DFT results

compound  space group  theory  result
K2CuGa3Se6  C2/c  r2SCAN+D3  volume of the conventional unit cell 2469 Å³; number of formula units Z 8
AlNbO4  P-4m2  PBE  cell volume V (Z = 1) 60.44 Å³; volume per atom 10.07 Å³
NbW3S3Se5  P3m1  GFN1-xTB (tight binding)  unit cell volume (Z = 1) 213.7 Å³; volume per atom 17.81 Å³
GeO  P4/nmm  r2SCAN+rVV10  conventional cell volume 54.37 Å³; number of atoms in the cell 4; volume per atom 13.59 Å³